Calculated properties

At the HSE06+SOC level, electrons in Cd(CH4N2S)2(SCN)2 (space group P-1) shows a thermoelectric power (TEP) at 300 K with doping of 1e+18 per cubic centimetre of -642 μV/K, a thermoelectric power (TEP) at 300 K with doping of 1e+19 per cubic centimetre of -445 μV/K, a thermoelectric power (TEP) at 300 K with doping of 1e+20 per cubic centimetre of -259 μV/K and a thermoelectric power (TEP) at 300 K with doping of 1e+21 per cubic centimetre of -109 μV/K.
At the HSE06+SOC level, p-type transport in K3ReO2(CN)4 (space group P-1) (remark: The holes are so heavy that they may hop rather than move in bands, which the calculation assumes) shows a thermoelectric power (TEP) at 300 K with doping of 1e+18 per cubic centimetre of 770 μV/K, a thermoelectric power (TEP) at 300 K with doping of 1e+19 per cubic centimetre of 572 μV/K, a thermoelectric power (TEP) at 300 K with doping of 1e+20 per cubic centimetre of 373 μV/K and a thermoelectric power (TEP) at 300 K with doping of 1e+21 per cubic centimetre of 167 μV/K.